First-principles data

Calculations on Ga₃Zn₄La₂Ge [P-4m2] with r²SCAN (remark: metallic, and in good metals electrons carry most of the heat) yield a longitudinal sound speed of 4.33 km/s, a transverse sound speed of 2.36 km/s, a mean sound speed of 2.64 km/s, a Debye temperature of 291 K and a minimum lattice thermal conductivity of 0.69 W/(m K).

With r²SCAN+U+rVV10, we obtain for MnCO₅ [P1] a longitudinal sound speed of 4.18 km/s, a transverse sound speed of 2.36 km/s, a mean sound speed of 2.62 km/s, a Debye temperature of 339 K and a minimum lattice thermal conductivity of 0.93 W/(m K).